| formula | symmetry | functional | result |
|---|---|---|---|
| calcium titanium tin oxide (Ca₂TiSnO₆) | R3 | DFT-r2SCAN | cell volume (hexagonal axes) 357.6 Å³; number of atoms in the cell 30 |
| Ca2Pd2O5 | Pbam | DFT-r2SCAN | cell volume 903.6 Å³; number of formula units Z 8 |
| indium aluminum phosphide (In₂AlP₃) | P3m1 | r2SCANh | cell volume (Z = 1) 142.7 Å³ |
| palladium silver fluoride (PdAgF₄) | P2₁/c | DFT-r2SCAN | cell volume 172.2 Å³; number of formula units Z 2; volume per atom 14.35 Å³ |
| jimboite (B₂Mn₃O₆) | - | r2SCAN+U | cell volume 230.3 Å³; number of formula units Z 2 |
| CsCl-type AgMg | - | PET-MAD-S 1.6 (machine-learned potential) | cell volume 35.94 Å³; number of atoms in the cell 2 |
| cesium rubidium calcium arsenide (CsRbCa₂As₂) | P4mm | DFT-r2SCAN | cell volume 216.9 Å³; number of formula units Z 1; volume per atom 36.15 Å³ |
| francium aluminum chloride (Fr₃AlCl₆) | C2/c | r2SCAN+rVV10 | cell volume 2614 Å³; number of formula units Z 8 |
| cesium arsenide (Cs₃As) | P6₃cm | r2SCAN+rVV10 | cell volume 1091 Å³; number of atoms in the cell 24 |
| titanium niobium oxide (TiNbO₄) | P2₁/c | r2SCAN+U | cell volume (12 atoms) 137.0 Å³ |
| NiCu₈Al₃ intermetallic | I4̄m2 | DFT-PBE | cell volume 300.4 Å³; number of formula units Z 2 |
| lanthanum zirconium silicide (LaZr₂Si) | Cmcm | DFT-r2SCAN | cell volume 397.7 Å³; number of formula units Z 4 |